Calculated properties

Within HSE, a magnesium vacancy defect in Mg2HgCdS4 (space group I-42m) (remark: further charges may be stable) is found to have a transition level above valence band (+4/+2) of 0.23 eV, a transition level below conduction band (+4/+2) of 2.36 eV, a transition level above valence band (+2/0) of 1.03 eV, a transition level below conduction band (+2/0) of 1.55 eV, a transition level above valence band (0/-2) of 1.34 eV and a transition level below conduction band (0/-2) of 1.25 eV.

A nitrogen-on-oxygen antisite defect in Zr2ON2 (space group P1) (Wyck. 1a, frac. coords. 0.29 0.3 0.82) was studied in DD-RSH-CAM (remark: further charges may be stable), where its transition level above valence band (0/-1) equals 0.34 eV and its transition level below conduction band (0/-1) equals 2.60 eV.

Au on Si's site in amorphous Si3N4 (mean over sites) was studied in HSE (remark: this method failed its lab check in oxides; a learned potential made the glass), where its transition level above valence band (-1/-3) equals 2.40 eV and its transition level below conduction band (-1/-3) equals 1.81 eV.

A magnesium vacancy defect in ordered Mg0.125Zn0.875Se (space group F-43m) was studied in HSE (remark: further charges may be stable), where its transition level above valence band (+3/+2) equals 0.04 eV, its transition level below conduction band (+3/+2) equals 2.45 eV, its transition level above valence band (+2/0) equals 0.47 eV, its transition level below conduction band (+2/0) equals 2.01 eV, its transition level above valence band (0/-1) equals 0.77 eV and its transition level below conduction band (0/-1) equals 1.72 eV.

Within r2SCAN+rVV10 with HSE06 band edges, the cadmium self-interstitial in ordered Mg0.5Cd0.5Se (space group P-4m2) (remark: further charges may be stable) is found to have a transition level above valence band (+2/+1) of 2.12 eV, a transition level below conduction band (+2/+1) of 0.37 eV, a transition level above valence band (+1/0) of 2.31 eV and a transition level below conduction band (+1/0) of 0.19 eV.

Within r2SCAN+rVV10 with HSE06 band edges, substitutional lanthanum on the barium site in BaYCuSe3 (space group Cmcm) (remark: further charges may be stable) is found to have a transition level above valence band (+1/0) of 1.74 eV and a transition level below conduction band (+1/0) of 0.04 eV.

Ag vacancy in Ag2HgGeS4 (space group I-42m) was studied in DD-RSH-CAM, where its transition level above valence band (+1/-1) equals 0.34 eV and its transition level below conduction band (+1/-1) equals 1.23 eV.

Within r2SCAN+rVV10 with HSE06 band edges, an interstitial hydrogen atom in LiCaYBr6 (space group P-31c) is found to have a transition level above valence band (+1/-1) of 2.94 eV and a transition level below conduction band (+1/-1) of 2.28 eV.

The oxygen self-interstitial in corundum-type In2O3 was studied in HSE, where its transition level above valence band (+2/+1) equals 0.09 eV, its transition level below conduction band (+2/+1) equals 2.65 eV, its transition level above valence band (+1/0) equals 0.91 eV and its transition level below conduction band (+1/0) equals 1.83 eV.

Ti on Hf's site next to a vacancy of Si in HfSiO4 (space group I41/amd) was studied in PBE0 (remark: Ti_Hf–v_Si(-4) may not be converged; the host may rearrange around Ti_Hf–v_Si(-5); Ti_Hf–v_Si(-5) may not be converged; Ti_Hf–v_Si can rearrange into a lower defect), where its transition level above valence band (-4/-5) equals 6.27 eV.

Substitutional chlorine on the sulfur site in NdCuS2 (space group P2_1/c) (Wyckoff 4e, x = 0.09, y = 0.73, z = 0.5) was studied in r2SCAN with HSE06 band edges (remark: 4f levels left out), where its transition level above valence band (+1/0) equals 2.05 eV and its transition level below conduction band (+1/0) equals 0.02 eV.

The sulfur–tantalum complex (S_O–Ta_Hf) in baddeleyite-type HfO2 was studied in HSE (remark: S_O–Ta_Hf(+5) may not be converged; the host may rearrange around S_O–Ta_Hf(+5); a level of S_O–Ta_Hf may be missing), where its transition level above valence band (+5/+3) equals 1.30 eV and its transition level below conduction band (+5/+3) equals 4.38 eV.

Substitutional aluminum on the magnesium site in MgHgSn2As4 (space group I-4) was studied in HSE (remark: further charges may be stable), where its transition level above valence band (+1/0) equals 0.46 eV and its transition level below conduction band (+1/0) equals 0.00 eV.

Substitutional gold on the aluminum site in 2H-AlN was studied in HSE, where its transition level above valence band (+1/0) equals 1.18 eV, its transition level below conduction band (+1/0) equals 4.42 eV, its transition level above valence band (0/-1) equals 1.96 eV, its transition level below conduction band (0/-1) equals 3.64 eV, its transition level above valence band (-1/-2) equals 2.79 eV and its transition level below conduction band (-1/-2) equals 2.81 eV.

Within HSE, the vacancy–vacancy complex (v_Zn–v_Zn) in wurtzite ZnO (remark: the host may rearrange around v_Zn–v_Zn(0); the host may rearrange around v_Zn–v_Zn(-1)) is found to have a transition level above valence band (0/-1) of 0.80 eV and a transition level below conduction band (0/-1) of 1.73 eV.

Within HSE, substitutional fluorine on the selenium site in Cu2Ga2Se3S (space group C2) (Wyck. 2a, frac. coords. 0 0.74 0) is found to have a transition level above valence band (+1/-1) of 1.14 eV and a transition level below conduction band (+1/-1) of 0.40 eV.

The yttrium self-interstitial in YBi(PO4)2 (space group I-4m2) was studied in r2SCAN with HSE06 band edges, where its transition level above valence band (+3/+2) equals 2.91 eV, its transition level below conduction band (+3/+2) equals 3.33 eV, its transition level above valence band (+2/+1) equals 3.43 eV and its transition level below conduction band (+2/+1) equals 2.81 eV.

Within r2SCAN with HSE06 band edges, the nitrogen self-interstitial in Li3AlN2 (space group Ia-3) is found to have a transition level above valence band (+2/+1) of 0.64 eV, a transition level below conduction band (+2/+1) of 3.51 eV, a transition level above valence band (0/-1) of 2.80 eV and a transition level below conduction band (0/-1) of 1.35 eV.

F on O's site in corundum-type Mg4Ta2O9 (space group P-3c1) (site 6f at 0.29 0 0.25) was studied in HSE, where its transition level above valence band (+1/0) equals 5.35 eV, its transition level below conduction band (+1/0) equals 0.69 eV, its transition level above valence band (0/-1) equals 5.48 eV and its transition level below conduction band (0/-1) equals 0.56 eV.

An arsenic-on-aluminum antisite defect in ordered AlAs0.5P0.5 (space group P-4m2) was studied in r2SCAN with HSE06 band edges, where its transition level above valence band (+2/+1) equals 0.66 eV, its transition level below conduction band (+2/+1) equals 1.26 eV, its transition level above valence band (+1/0) equals 1.17 eV and its transition level below conduction band (+1/0) equals 0.75 eV.

Within HSE, substitutional phosphorus on the sulfur site in Sc2S3 (space group Fddd) (Wyckoff position 32h (0.12, 0.37, 0.21)) (remark: further charges may be stable) is found to have a transition level above valence band (+3/+1) of 0.77 eV, a transition level below conduction band (+3/+1) of 1.22 eV, a transition level above valence band (+1/-1) of 0.89 eV and a transition level below conduction band (+1/-1) of 1.10 eV.

Within r2SCAN with HSE06 band edges, an interstitial hydrogen atom in SrMgSi (space group Pnma) (remark: further charges may be stable) is found to have a transition level above valence band (+1/-1) of 0.10 eV and a transition level below conduction band (+1/-1) of 0.26 eV.

Zr on Sm's site in SmOF (space group R-3m) was studied in r2SCAN with HSE06 band edges (remark: 4f levels left out), where its transition level above valence band (+1/0) equals 5.31 eV, its transition level below conduction band (+1/0) equals 0.93 eV, its transition level above valence band (0/-1) equals 5.50 eV and its transition level below conduction band (0/-1) equals 0.74 eV.

Within r2SCAN+rVV10 with HSE06 band edges, substitutional aluminum on the zinc site in ordered Cd0.5Zn0.5Se (space group I-42d) is found to have a transition level above valence band (+1/0) of 1.88 eV and a transition level below conduction band (+1/0) of 0.02 eV.

Within HSE, B on Ga's site next to O on As's site in zinc-blende GaAs (space group F-43m) (remark: B_Ga–O_As(-3) has rearranged away from the named sites) is found to have a transition level above valence band (-1/-3) of 1.17 eV and a transition level below conduction band (-1/-3) of 0.18 eV.

Substitutional tin on the gallium site in MgGaF5 (space group C222_1) was studied in r2SCAN with HSE06 band edges, where its transition level above valence band (+1/0) equals 6.13 eV, its transition level below conduction band (+1/0) equals 2.21 eV, its transition level above valence band (0/-1) equals 6.34 eV and its transition level below conduction band (0/-1) equals 2.00 eV.

A bismuth vacancy defect in Bi25GaO39 (space group P1) (Wyck. 1a, frac. coords. 0.25 0.07 0.58) was studied in r2SCAN with HSE06 band edges (remark: further charges may be stable), where its transition level above valence band (+3/+2) equals 0.17 eV, its transition level below conduction band (+3/+2) equals 3.26 eV, its transition level above valence band (+2/-3) equals 1.26 eV and its transition level below conduction band (+2/-3) equals 2.17 eV.

S vacancy in Ge2P2S6 (space group Pc) (site 2a at 0.97 0.23 0.55) was studied in DD-RSH-CAM (remark: further charges may be stable), where its transition level above valence band (+2/+1) equals 0.37 eV, its transition level below conduction band (+2/+1) equals 2.84 eV, its transition level above valence band (+1/0) equals 0.44 eV, its transition level below conduction band (+1/0) equals 2.77 eV, its transition level above valence band (0/-1) equals 2.60 eV and its transition level below conduction band (0/-1) equals 0.60 eV.

Within HSE, Al on Cu's site in CuAlS2 (space group P-4m2) (remark: further charges may be stable) is found to have a transition level above valence band (+2/0) of 1.78 eV and a transition level below conduction band (+2/0) of 0.98 eV.

The carbon–carbon complex (C_P–C_P) in ZB InP was studied in r²SCAN, where its transition level above valence band (+2/-2) equals 0.51 eV.

Within DD-RSH-CAM, substitutional nitrogen on the oxygen site in Rb2Li14Pb3O14 (space group Immm) (at fractional coordinates (0, 0.19, 0.37), position 8l) (remark: further charges may be stable) is found to have a transition level above valence band (0/-1) of 3.22 eV and a transition level below conduction band (0/-1) of 1.79 eV.

Substitutional sulfur on the fluorine site in tetragonal MgF2 was studied in r2SCAN with HSE06 band edges (remark: further charges may be stable), where its transition level above valence band (+3/+1) equals 2.46 eV, its transition level below conduction band (+3/+1) equals 7.01 eV, its transition level above valence band (+1/0) equals 3.12 eV, its transition level below conduction band (+1/0) equals 6.35 eV, its transition level above valence band (0/-1) equals 5.68 eV and its transition level below conduction band (0/-1) equals 3.80 eV.